Task: estimate the LAK result for 3C-SiC.
Answer: conventional cell volume (8 atoms) 83.27 Å³ and volume per atom 10.41 Å³

Task: estimate the TM result for C15 NbCo$_{2}$ in Fd-3m, No. 227.
Answer: unit cell volume (Z = 8) 296.0 Å³

Task: estimate the vdW-DF-cx result for Pb4SSe2Te in R3m.
Answer: unit cell volume (hexagonal axes, 24 atoms) 699.0 Å³

Task: estimate the rVV10 result for Ni$_{2}$PTe$_{2}$ in P6$_{3}$/mmc, No. 194.
Answer: unit cell volume (Z = 2) 202.4 Å³

Q: What does r2SCAN meta-GGA give for YTeF in P4/nmm, No. 129?
A: The cell volume V (6 atoms) is 150.1 Å³ and the volume per atom is 25.02 Å³.

Task: estimate the DFT (PBE) result for Sn$_{2}$Si$_{3}$Ge$_{4}$C in P3m1, No. 156.
Answer: cell volume V 224.5 Å³, number of atoms in the cell 10 and volume per atom 22.45 Å³

Q: What does PET-MAD-S 1.6 (machine-learned potential) give for Au4In2Sn3BiSb2 in I-42m?
A: The volume of the conventional unit cell is 618.7 Å³ and the number of atoms in the cell is 24.

Q: What does r2SCAN+rVV10 give for Na$_{2}$SnO$_{2}$ in Pbcn, No. 60?
A: The cell volume (40 atoms) is 642.0 Å³.